1. Xe in P63/mmc: SCAN+rVV10 conventional cell volume (2 atoms) 115.4 Å³
2. CaZrSn2Si2 in Imm2: PBE conventional cell volume 286.1 Å³, number of atoms in the cell 12
3. monoclinic Au3KSi2 in C2/m: r2SCAN conventional cell volume (12 atoms) 270.2 Å³
4. tetragonal Ni6PtPd in P4/mmm: PBEsol conventional cell volume (Z = 1) 92.85 Å³, volume per atom 11.61 Å³
5. rhombohedral Sn2ZnSrO6 in R3: PBE conventional cell volume (hexagonal axes, 30 atoms) 413.9 Å³
6. monoclinic Co2La8N in C2/m: r2SCAN conventional cell volume (Z = 2) 649.9 Å³
7. antiperovskite Sc3InN in Pm-3m: PBE conventional cell volume (Z = 1) 88.98 Å³
8. Cu3Au-type NiPt3: PBE (remark: not the ground state) conventional cell volume 58.18 Å³, number of atoms in the cell 4
9. orthorhombic In3ZrMg2 in Cmmm: r2SCAN conventional cell volume (Z = 2) 260.2 Å³
10. tetragonal AlIn2YN4 in P4/mmm: r2SCAN conventional cell volume 99.04 Å³, number of formula units Z 1
11. KSbTe2 in R3m: r2SCAN conventional cell volume (hexagonal axes, 12 atoms) 432.7 Å³, volume per atom 36.06 Å³
12. tetragonal Ag2Hg5V in I4/mmm: r2SCAN conventional cell volume 321.3 Å³, number of formula units Z 2, volume per atom 20.08 Å³
13. Hf5AlSn3 in P63/mcm: r2SCAN conventional cell volume (18 atoms) 373.7 Å³
14. Mg2Ge2PSb2As in C2: HSE06 conventional cell volume 431.0 Å³, number of formula units Z 2, volume per atom 26.94 Å³
15. mu-Nb6Fe7 in R-3m: r2SCAN conventional cell volume (hexagonal axes, 39 atoms) 564.7 Å³, volume per atom 14.48 Å³
16. ScGe in Cmcm: PET-MAD-S 1.6 (machine-learned potential) conventional cell volume 152.8 Å³, number of formula units Z 4